First-principles data

When Nb3ON3 in No. 217 is calculated with r²SCAN, the total magnetic moment per formula unit is 0.00 μB.
When Mn7CuN2 in No. 123 is calculated with HSE06 (remark: doubtful: the cells may be in different spin or electronic states, so their differences needn't come from the stated change; another spin order may be lower), the total magnetic moment per formula unit is 6.58 μB.
We ran r2SCAN+rVV10 on Tl3GaSb4 in No. 6 and found that its total magnetic moment per formula unit is 0.00 μB.
We ran PBE on Lu4O5S in No. 10 and found that its total magnetic moment per formula unit is 0.00 μB.
When Y2NiMnO6 (yttrium nickel manganite) in No. 14 is calculated with r²SCAN, the total magnetic moment per formula unit is 5.0 μB.
We ran r2SCANh on AcCuOSe in No. 129 and found that its total magnetic moment per formula unit is 0.00 μB.
We ran r²SCAN on UCo3B2 in No. 191 and found that its total magnetic moment per formula unit is 1.64 μB.
We ran r²SCAN on SrPd2Ga2 in P4/nmm and found that its total magnetic moment per formula unit is 0.00 μB.
We ran r²SCAN on ZnMo6S8 in No. 1 and found that its total magnetic moment per formula unit is 0.00 μB.
When RuMnPtNi in No. 47 is calculated with PBEsol (remark: doubtful; another spin order may be lower), the total magnetic moment per formula unit is 2.76 μB.
We ran r²SCAN on Ba2FeWO6 in No. 225 and found that its total magnetic moment per formula unit is 4.0 μB.
We ran PBE+U on KFeHfF7 in Cmcm (remark: another spin order may be lower) and found that its total magnetic moment per formula unit is 4.0 μB.
We ran r2SCAN+rVV10 on Si(NH2)2 in Cmc21 and found that its total magnetic moment per formula unit is 0.00 μB.
We ran r²SCAN on CoAsS (cobalt arsenide sulfide) in No. 31 and found that its total magnetic moment per formula unit is 0.00 μB.
When Sr2CaTeO6 in C2/m is calculated with r²SCAN, the total magnetic moment per formula unit is 0.00 μB.
When MnCoNi3 in No. 8 is calculated with LDA (remark: another spin order may be lower), the total magnetic moment per formula unit is 5.72 μB.